| compound | space group | method | result |
|---|---|---|---|
| Heusler MnIr2Al | Fm-3m | AM05 | volume of the conventional unit cell (Z = 4) 214.2 Å³ |
| CuGa5Ti4 | P4/m, no. 83 | r2SCAN+D3(BJ)-ATM | cell volume V (Z = 1) 148.9 Å³; volume per atom 14.89 Å³ |
| V5Zr | Cmmm, no. 65 | PET-OMat-S (machine-learned potential) | unit cell volume 180.3 Å³; number of formula units Z 2 |
| CuGe2P3 | Imm2, no. 44 | DFT (PBEsol) | unit-cell volume 227.9 Å³; number of formula units Z 2 |